Computed values

DFT (PBE) gives Li4SiB (R-3m) a cell volume (hexagonal axes, 36 atoms) of 463.0 Å³ and a volume per atom of 12.86 Å³.
r2SCAN meta-GGA gives the protactinium vanadium oxide PaVO5 (#32) a cell volume (28 atoms) of 381.9 Å³ and a volume per atom of 13.64 Å³.
DFT (PBE) predicts that KSn2SiP3 (#26) has a cell volume of 765.6 Å³ and a number of atoms in the cell of 28.
DFT-LDA predicts that Cs2NaScCl6 double perovskite (Fm-3m) has a cell volume (Z = 4) of 1056 Å³.